{"compound": "Ga5O7(OH)", "space_group": "P63mc", "method": "r2SCAN meta-GGA", "vibrational free energy (50 K) [meV/atom]": 89, "vibrational free energy (100 K) [meV/atom]": 88, "vibrational free energy (200 K) [meV/atom]": 82, "vibrational free energy (298 K) [meV/atom]": 69, "vibrational free energy (600 K) [meV/atom]": -4, "vibrational free energy (1000 K) [meV/atom]": -155}